Computed values

* Cu2CdSiTe2Se2 [Fmm2], electrons: r2SCAN with spin–orbit coupling (remark: The undoped crystal's own electrons and holes change the coefficient by 10 μV/K or more up to 10¹⁹ per cm³ at 900 K, and the second set's often at heavier doping and lower temperature too. Those values hang on the gap, and on giving electrons and holes the same relaxation time. r2SCAN usually makes a gap too narrow. HSE06 gives these bands a gap of 1.08 eV) S at carrier concentration 1e+18 cm⁻³ and T = 900 K -265 uV/K, S at carrier concentration 1e+19 cm⁻³ and T = 900 K -284 uV/K, S at carrier concentration 1e+20 cm⁻³ and T = 900 K -134 uV/K
* rhombohedral Ca2BiSbO6 [R-3]: HLE17 median optical transition energy E_med 7.306 eV
* Pd3Se8 [R-3]: r2SCAN NN Se–Se separation 2.34 Å, nearest-neighbour Pd–Se distance 2.58 Å
* CaY2Se4 [Imma]: r2SCAN+rVV10 and r2SCAN electron polaron coupling constant α 1.38, polaronic binding energy of a conduction electron 42 meV, electron polaron mass 0.54 m_0, valence-band Fröhlich constant 1.94, polaron binding energy Ep (holes) 60 meV, polaronic hole mass 1.3 m_0
* monoclinic Y6AlS5 [C2/m]: r2SCAN spectral reflectance R(λ) at 450 nm 35 %, spectral reflectance R(λ) at 550 nm 38 %, spectral reflectance R(λ) at 633 nm 42 %, spectral reflectance R(λ) at 650 nm 43 %
* cubic ScMgPdAu [F-43m]: r2SCAN DOS at EF 0.51 per eV per atom
* rhombohedral Ta2W3Nb2 [R-3m]: PET-OMat-S (machine-learned potential) lowest optical phonon frequency at Γ (imaginary shown as negative) 110.9 cm-1
* Ga substituting for Ge or Si at the Ge/Si(110) heterointerface, 1.59 × 10¹⁴ atoms per square centimeter: r2SCAN solute segregation energy ΔE_seg referenced to a bulk-like site in Si -0.47 eV, solute segregation energy ΔE_seg referenced to a bulk-like site in Ge 0.07 eV, impurity energy in bulk germanium relative to bulk silicon -0.54 eV
* Li2AgBiBr6 [R3], +3% biaxial strain in the (0001) plane, other dimensions held: PBEsol lowest optical phonon frequency at Γ (imaginary shown as negative) 38.77 cm-1, relative permittivity εr (electronic contribution, averaged over directions) 4.927, long-wavelength index of refraction (isotropic average) 2.220, double refraction (ne − no) 0.010
* orthorhombic YSc2Zn [Immm]: r2SCAN principal EFG component Vzz at the Zn site -0.17 ×10²¹ V/m², EFG asymmetry parameter η at the Zn site 0.06, Zn quadrupolar coupling constant CQ (absolute value) 0.498 MHz, frequency of the uppermost Zn NQR line 0.149 MHz
* monoclinic Ge2H2Cl4 [P21/c]: rVV10 formation enthalpy -0.6 eV/atom
* VTe2 [P-6m2]: LDA (VWN) largest on-site spin moment 0.868 Bohr magnetons